First-principles data

Q: What does GW (G₀W₀@r2SCAN) give for MgC2 (magnesium acetylide) [P42/mnm, #136]?
A: The theoretical lowest direct bandgap is 5.022 eV.

Task: estimate the TASK result for Pb3S2Se [Cmcm, #63].
Answer: theoretical lowest direct bandgap 1.390 eV

Task: estimate the LDA+SOC result for BaSiF6 (barium hexafluorosilicate) [Fm-3m, #225].
Answer: theoretical lowest direct bandgap 6.712 eV

Task: estimate the DSH result for MoS3 (molybdenum trisulfide) [Pnma, #62].
Answer: theoretical lowest direct bandgap 2.006 eV

Task: estimate the DFT-HSE06 result for lead aluminum niobium oxide (Pb2AlNbO6) [Pmm2, #25].
Answer: theoretical lowest direct bandgap 2.840 eV

Q: What does DFT-r2SCAN give for NaScOsH6 [F-43m] (at 8 GPa)?
A: The theoretical lowest direct bandgap is 3.413 eV.

Task: estimate the DFT-HSE06 result for ordered AlP0.8As0.2 [I-4m2, #119].
Answer: theoretical lowest direct bandgap 2.359 eV

Task: estimate the M06-HF result for InSiCN [P3m1, #156].
Answer: theoretical lowest direct bandgap 8.507 eV

Q: What does mBJ give for lead cadmium telluride (Pb4CdTe5) [C2/m, #12] (external pressure of 6 GPa)?
A: The theoretical lowest direct bandgap is 1.198 eV.

Task: estimate the AM05 result for Mg2Zn4Se4STe [P1, #1].
Answer: theoretical lowest direct bandgap 1.706 eV

Q: What does optB86b-vdW give for Cd3BeSeTe3 [R3m, #160]?
A: The theoretical lowest direct bandgap is 0.398 eV.

Task: estimate the vdW-DF3-opt2 result for Ru2As3P [Pm].
Answer: theoretical lowest direct bandgap 0.811 eV